DFT results

Task: estimate the DFT-HSE06 result for orthorhombic Pb3SeTe2 (Pmmn, orthorhombic).
Answer: unit cell volume (12 atoms) 393.4 Å³ and volume per atom 32.78 Å³

Q: What does DFT-r2SCAN give for monoclinic V3As2 (C2/m, monoclinic)?
A: The unit cell volume (20 atoms) is 304.4 Å³.

Task: estimate the r2SCAN+U result for rhombohedral FeGaRh2O6 (R3, rhombohedral).
Answer: unit cell volume (hexagonal axes) 308.4 Å³ and number of atoms in the cell 30

Q: What does DFT-PBE give for TaOSe (Cmmm)?
A: The unit cell volume is 201.5 Å³ and the number of formula units Z is 4.

Q: What does DFT-HSE06 give for monoclinic Ba2CuAgCd2S5 (Cm, monoclinic)?
A: The unit cell volume (22 atoms) is 529.9 Å³.

Task: estimate the DFT-PBEsol result for cubic KBr (Pm-3m, cubic).
Answer: unit cell volume (Z = 1) 60.81 Å³ and volume per atom 30.41 Å³

Q: What does DFT-r2SCAN give for orthorhombic BiSc3Te2 (Immm, orthorhombic)?
A: The unit cell volume (Z = 2) is 312.6 Å³.

Q: What does PET-OMat-S (machine-learned potential) give for monoclinic TaGaAs (C2, monoclinic)?
A: The unit cell volume (Z = 6) is 298.0 Å³ and the volume per atom is 16.55 Å³.

Q: What does r2SCAN+U give for triclinic Fe3O2(SO4)2 (P-1, triclinic)?
A: The unit cell volume (Z = 1) is 174.0 Å³.

Task: estimate the DFT-r2SCAN result for orthorhombic FeCo4Ni3 (Pmm2, orthorhombic).
Answer: unit cell volume (8 atoms) 86.49 Å³

Q: What does DFT-r2SCAN give for Ru2Al3 (I4/mmm)?
A: The unit cell volume (Z = 2) is 135.2 Å³.

Q: What does optB88-vdW give for hexagonal Li2CuAs (P63/mmc, hexagonal)?
A: The unit cell volume (8 atoms) is 122.5 Å³.

Task: estimate the MACE-MPA-0 (machine-learned potential) result for orthorhombic InTaO4 (Cmmm, orthorhombic).
Answer: unit cell volume (12 atoms) 154.3 Å³

Q: What does PBE+D3(BJ) give for monoclinic CuAg2TeS3Cl (Cm, monoclinic)?
A: The unit cell volume is 360.2 Å³ and the number of formula units Z is 2.

Task: estimate the DFT-r2SCAN result for monoclinic RbNbO3 (Cm, monoclinic).
Answer: unit cell volume (10 atoms) 137.7 Å³ and volume per atom 13.77 Å³

Task: estimate the SevenNet-l3i5+D3(BJ) (machine-learned potential) result for MgLaYO4 (Aem2).
Answer: unit cell volume 366.1 Å³, number of formula units Z 4 and volume per atom 13.08 Å³

Task: estimate the DFT-HSE06 result for GaPO4 (I-4).
Answer: unit cell volume 185.2 Å³, number of atoms in the cell 12 and volume per atom 15.43 Å³

Task: estimate the DFT-r2SCAN result for rhombohedral InZn2 (R-3m, rhombohedral).
Answer: unit cell volume (hexagonal axes) 184.9 Å³, number of atoms in the cell 9 and volume per atom 20.55 Å³

Q: What does DFT-r2SCAN give for monoclinic MgY2F8 (C2/m, monoclinic)?
A: The unit cell volume is 283.9 Å³ and the number of formula units Z is 2.

Task: estimate the SevenNet-0 (machine-learned potential) result for orthorhombic BaSnTi2O6 (Amm2, orthorhombic).
Answer: unit cell volume (Z = 2) 271.8 Å³

Q: What does DFT-PBEsol give for tetragonal LaYMgAl (P4mm, tetragonal)?
A: The unit cell volume (4 atoms) is 105.3 Å³.

Q: What does DFT-HSE06 give for monoclinic Cu2ZnIn2Se5 (Cm, monoclinic)?
A: The unit cell volume is 490.9 Å³ and the number of formula units Z is 2.

Q: What does r2SCAN+rVV10 give for tetragonal ZnInGaTe4 (I-4, tetragonal)?
A: The unit cell volume is 442.7 Å³, the number of atoms in the cell is 14 and the volume per atom is 31.62 Å³.

Task: estimate the DFT (LDA) result for monoclinic PtAs2 (C2/c, monoclinic).
Answer: unit cell volume (Z = 4) 230.8 Å³

Q: What does DFT (LDA) give for r-BN (R3m, rhombohedral)?
A: The unit cell volume (hexagonal axes, Z = 3) is 51.91 Å³.

Task: estimate the PET-OMat-S (machine-learned potential) result for trigonal EuCd2As2 (P-3m1, trigonal).
Answer: unit cell volume (Z = 1) 128.1 Å³

Task: estimate the r2SCAN+rVV10 result for rhombohedral ZnScGaO4 (R3m, rhombohedral).
Answer: unit cell volume (hexagonal axes, 21 atoms) 234.8 Å³

Task: estimate the DFT-PBEsol result for tetragonal Cu2ZnSnS4 (I-4, tetragonal).
Answer: unit cell volume 311.1 Å³ and number of formula units Z 2

Task: estimate the r2SCAN+rVV10 result for cubic NaPt3O4 (Pm-3n, cubic).
Answer: unit cell volume 183.5 Å³ and number of formula units Z 2

Task: estimate the DFT (LDA) result for monoclinic MgCuInTe3 (Cm, monoclinic).
Answer: unit cell volume (Z = 2) 355.9 Å³

Q: What does DFT-r2SCAN give for orthorhombic LaBiO2Se (Cmcm, orthorhombic)?
A: The unit cell volume is 389.8 Å³, the number of atoms in the cell is 20 and the volume per atom is 19.49 Å³.

Task: estimate the rVV10 result for orthorhombic Ta2Ru5Rh (Amm2, orthorhombic).
Answer: unit cell volume (16 atoms) 242.4 Å³